Simulation summary

guyanaite (chromium oxide hydroxide) in Pmn21, temp. 600 K / r2SCAN+U / lattice thermal conductivity 20 W/(m K) / isotopically pure lattice thermal conductivity 21 W/(m K) / lattice thermal conductivity in 100 nm grains 14 W/(m K) / lattice thermal diffusivity 5.0 mm²/s / isochoric heat capacity 4.11 MJ/(m³ K) / heat capacity weighted anharmonic linewidth percent of frequency 1.5
BTe in R-3m, temp. 300 K / r2SCAN+rVV10 / lattice thermal conductivity 52 W/(m K) / isotopically pure lattice thermal conductivity 81 W/(m K) / lattice thermal conductivity in 100 nm grains 20 W/(m K) / lattice thermal diffusivity 34 mm²/s / isochoric heat capacity 1.53 MJ/(m³ K) / heat capacity weighted anharmonic linewidth percent of frequency 0.32